Calculated properties

InP, complex of Zn at the In position and Be at the In position; hybrid DFT (HSE06); binding energy (positive if they attract) (Be_In(-1) + Zn_In(-1) → Be_In–Zn_In(-2)) -0.32 eV
amorphous Si3N4, Pt on Si's site, mean over sites; hybrid DFT (HSE06) (remark: this method missed its lab check in oxides; a learned potential made the glass; only 3 of 6 sites gave a value); vertical level above valence band (charge +1 to 0) 1.39 eV; vertical level below conduction band (charge +1 to 0) 2.77 eV; vertical level above valence band (charge -1 to 0) 0.63 eV; vertical level below conduction band (charge -1 to 0) 3.53 eV
Zn5Pt6Ge (Immm); DFT (r2SCAN); electrons per atom (filled shells, Ge 4p) 3.1; band centre from the Fermi level (filled shells, Ge 4p) -5.37 eV
brownmillerite AlMnSr2O5; r2SCAN+U; rms displacement at 298 K (Al, a) 0.069 Å; rms displacement at 298 K (Al, b) 0.068 Å; rms displacement at 298 K (Al, c) 0.067 Å; rms displacement at 298 K (O, a) 0.092 Å; rms displacement at 298 K (O, b) 0.087 Å; rms displacement at 298 K (O, c) 0.085 Å
AgYBaTe3 (Cmcm), T = 300 K; r2SCAN+rVV10; median speed (heat carriers along the worst direction) 1.5 km/s; median lifetime (heat carriers along the worst direction) 26 ps
Hg2MgTe3 (110) surface (Cmc2_1), MgHgTe2-terminated, with MgHgTe2 beneath, from the bulk band edges; r2SCAN+rVV10; surface ionization energy 5.37 eV
Ga2CuY2 (P4/mbm); DFT (r2SCAN); interband ε2 (3 eV) 9.9; interband ε2 (5 eV) 8.3
VTi4N (Cmc2_1); DFT (r2SCAN); quadrupole coupling size (N) 0.588 MHz; highest NQR line (N) 0.463 MHz
Sr6Ge2NF (Fm-3m); r2SCAN+rVV10; nearest neighbours (Sr–N) 2.48 Å; nearest neighbours (Sr–F) 2.61 Å; nearest neighbours (Sr–Ge) 3.60 Å
X1-Er2SiO5; hybrid DFT (HSE06) (remark: 4f levels left out); calculated band gap 6.52 eV
AgPt2 (I4/mmm); DFT-PBEsol; resistivity times mean free path, ρλ (in the basal plane) 5.572 10⁻¹⁶ Ω m²; resistivity times mean free path, ρλ (along c) 9.315 10⁻¹⁶ Ω m²
In6Zr3HfMg2 (I4mm); WC; density of states within about 0.4 eV of the Fermi level 0.578 states/eV per atom
MnBe2RbCl8 (P-1); hybrid DFT (HSE06); calculated least direct gap 1.21 eV
Zn4AgRh (C2/m); DFT (r2SCAN); colour CIELAB (L*) 80; colour CIELAB (a*) 2; colour CIELAB (b*) 5; colour CIELAB (C*) 5
GaP(111)B (F-43m) on Si3N4(0001) (P6_3/m); r2SCAN+rVV10; work of separation 2.46 J/m²; shortest distance across 2.05 Å; interface dipole -0.623 eV
Cu2SiS3(010) (Cc) covered by TiSe2(0001) (P-3m1); r2SCAN+rVV10 with HSE06 band edges (remark: this method failed a lab check: a barrier's change between two metals on one substrate); electron barrier 1.76 eV; hole barrier 0.744 eV
Ca2SCl2 (R-3m); r2SCAN+rVV10; hole mass (in the ab plane) 1.2 m_e
V9Cu (Cmmm); DFT (r2SCAN); interband ε2 (3 eV) 22; interband ε2 (5 eV) 8.2
SrY2O4 (Fd-3m), electrons; HSE06 + spin-orbit coupling; Seebeck coefficient at 900 K (doping 1e+18 per cm³) -541 μV/K; Seebeck coefficient at 900 K (doping 1e+19 per cm³) -345 μV/K; Seebeck coefficient at 900 K (doping 1e+20 per cm³) -166 μV/K
ZnCoCm2O6 (R-3); r2SCAN+U; nearest neighbours (Co–O) 1.88 Å; nearest neighbours (Zn–O) 2.05 Å; nearest neighbours (Cm–O) 2.33 Å
W3Te4 (P6_3/m), -1.5% strain applied along the [1-100] axis; DFT-PBEsol; lowest optical phonon at the zone centre (negative if imaginary) 53.03 cm⁻¹
SnMg2AgSe4 (I-42m); r2SCAN+rVV10; elastic constant (C11) 55.1 GPa; elastic constant (C12) 43.5 GPa; elastic constant (C13) 43.6 GPa; elastic constant (C33) 54.7 GPa; elastic constant (C44) 3.5 GPa; elastic constant (C66) 11.4 GPa
Al3PtSr (Pnma); DFT (r2SCAN); width of hyperbolic range 0.00 eV; mean interband ε2 from 800 to 2500 nm 33
Pd8Sc3Ca (R3m); DFT (r2SCAN); resistivity times mean free path along worst axis 19.3 ×10⁻¹⁶ Ω m²
Bi4Pt3 (C2/m); r2SCAN+rVV10; mean Bader charge (Pt) -0.78 e; mean Bader charge (Bi) 0.58 e
Sn6MgSr2 (P-3m1); DFT (r2SCAN); nearest neighbours (Mg–Sn) 3.02 Å; nearest neighbours (Sr–Sn) 3.57 Å
MoS2(0001) (R3m) covered by LaRh2(111) (Fd-3m); r2SCAN+rVV10 with HSE06 band edges (remark: this method failed a lab check: a barrier's change between two metals on one substrate); electron barrier 0.452 eV; hole barrier 0.959 eV
RuCo4Hf (F-43m); DFT (r2SCAN); sizes of spin moments (with spin-orbit coupling, Hf) 0.28 μB; sizes of spin moments (with spin-orbit coupling, Co) 1.88 μB; sizes of spin moments (with spin-orbit coupling, Ru) 1.33 μB; net spin moment (with spin-orbit coupling) 7.85 μB per formula unit
Na4SiO4 (P-1); DD-RSH-CAM; calculated excess of the least direct gap over the band gap by DD-RSH-CAM 0.09 eV
SrMg2CrH8 (P-3m1); DFT (r2SCAN); colour CIELAB (L*) 43; colour CIELAB (a*) -6; colour CIELAB (b*) -4; colour CIELAB (C*) 7
Sn4CuPt3Sr2 (P-4m2); DFT (LDA); density of states within about 0.2 eV of the Fermi level 0.450 states/eV per atom
Sr2Ge2Se5 (P21/c); r2SCAN+rVV10; electron density of states mass 0.57 m_e; effective density of conduction states at 300 K 1.1e+19 per cm³; distance to the next conduction band 0.25 eV; hole mass 1.4 m_e; hole density of states mass 1.9 m_e; effective density of valence states at 300 K 6.8e+19 per cm³